{"formula": "LiHf₂S₄", "sg": "C2/m", "xc": "r²SCAN", "d_NN(Hf–S) [Å]": 2.53, "d_NN(Li–S) [Å]": 2.62}
{"formula": "CaPt₄In₆", "sg": "P6̄m2", "xc": "r²SCAN", "d_NN(Pt–In) [Å]": 2.71, "d_NN(Ca–In) [Å]": 3.38}